Simulation summary

Ti3TaN in Pm-3m by r2SCAN => G 96 GPa, Young modulus 247 GPa
NaNpN₂ in C2/m, No. 12 by r2SCAN => G 47.8 GPa, Young modulus 120 GPa, Poisson's ratio 0.25, theoretical density 7.90 g/cm³, bulk modulus under hydrostatic loading 70.5 GPa, Ranganathan–Ostoja-Starzewski anisotropy index 2.2
Cr3S4-type FeTi₂S₄ in C2/m, No. 12 by r2SCAN => G 50.3 GPa, Young modulus 122 GPa, Poisson's ratio 0.22, theoretical density 3.92 g/cm³, bulk modulus under hydrostatic loading 71.5 GPa, Ranganathan–Ostoja-Starzewski anisotropy index 0.28; vs measured: density 3.95 g/cm³ (heideite)
Ba4Hf3O10 in I4/mmm by r2SCAN => G 81.8 GPa, Young modulus 206 GPa, Poisson's ratio 0.26, theoretical density 7.86 g/cm³, bulk modulus under hydrostatic loading 143 GPa, Ranganathan–Ostoja-Starzewski anisotropy index 0.25
LaY₂ScSe₆ in R3, No. 146 by r2SCAN+rVV10 => G 21.0 GPa, Young modulus 56.7 GPa, Poisson's ratio 0.35, theoretical density 4.87 g/cm³, bulk modulus under hydrostatic loading 61.9 GPa, Ranganathan–Ostoja-Starzewski anisotropy index 0.37
filled skutterudite SrFe₄Sb₁₂ by r2SCAN => G 52 GPa
C₅H₇BClNO₂ in Pc, No. 7 by r2SCAN+rVV10 => G 9.3 GPa, Young modulus 23.6 GPa, Poisson's ratio 0.27, theoretical density 1.56 g/cm³, bulk modulus under hydrostatic loading 16.0 GPa, Ranganathan–Ostoja-Starzewski anisotropy index 6.4
Bi₇O₄(PO₄)₄ in P-1, No. 2 by r2SCAN => G 40.3 GPa, Young modulus 102 GPa, Poisson's ratio 0.27, theoretical density 7.41 g/cm³, bulk modulus under hydrostatic loading 71.1 GPa, Ranganathan–Ostoja-Starzewski anisotropy index 0.56